{"formula": "Ba6Ag2Zn", "sg": "Fmmm, orthorhombic", "xc": "isotropic Eliashberg theory in r²SCAN", "superconducting transition temperature from isotropic Eliashberg theory [K]": 0.0}
{"formula": "ZrNb2C3", "sg": "P-3m1, trigonal", "xc": "isotropic Eliashberg theory in r²SCAN", "superconducting transition temperature from isotropic Eliashberg theory [K]": 11.4}